Calculated properties

With r2SCAN meta-GGA, we obtain for MgCrB4 [P6/mmm] a dip position in the reflection spectrum of 540 nm and a dip reflectivity R_dip of 42 %.
With r2SCAN meta-GGA, we obtain for Sc2CoCu2 [I4/mmm] (remark: metallic, and in good metals electrons carry most of the heat) a ratio of bulk to shear moduli (K/G) of 1.91, a longitudinal speed of sound of 5.49 km/s, a speed of sound (transverse waves) of 3.05 km/s, a mean sound velocity v_m of 3.40 km/s, a θ_D of 409 K and a κ_L,min of 1.1 W m-1 K-1.
With r2SCAN meta-GGA, we obtain for HfMn2Pt9 [P-3m1] a lowest Γ-point phonon frequency excluding acoustic modes (imaginary reported as negative) of 78.76 1/cm.
With HSE06 hybrid DFT, we obtain for a silicon antisite on the magnesium site (SiMg) in wurtzite-stannite Cu2MgSiSe4 a no-phonon line energy for electron trapping by the defect in charge state +1 of 1.48 eV, a relaxation energy E_rel (electron capture, initial charge +1) of 0.44 eV, a mean phonon energy E_ph for capture of an electron by the +1 charge state of 27 meV, a lower-bound estimate of the Huang–Rhys parameter S for electron trapping in charge state +1 of 16.1, a classical CC-diagram barrier to nonradiative electron trapping by a defect of charge +1 of 0.61 eV and a luminescence peak if a centre of charge +1 captures an electron radiatively of 1.04 eV.
Calculations on 1L-WS2 with a BO0.6N0.6 overlayer with r2SCAN meta-GGA (remark: a learned potential made the glass; this method failed its lab check) yield a volumetric mass density of the gate dielectric of 1.727 g/cc and an insulator ε_∞ of 2.635.
With r2SCAN+rVV10, we obtain for selenium(IV) oxide [Cc] an effective mass of holes at 8° to the ab-plane normal of 2.4 m_e, a hole effective mass at 8° from the a axis of 4.4 m_e and a hole eff. mass (b direction) of 4.8 m_e.
With r2SCAN meta-GGA, we obtain for TiV2Mo5 [I4/mmm] a magnitude of the V quadrupole coupling constant of 0.152 MHz and a max. NQR freq. (V) of 0.030 MHz.
With DFT (PBEsol), we obtain for SrB2S4 [Cccm] an enthalpy of formation of -1.01 eV atom⁻¹.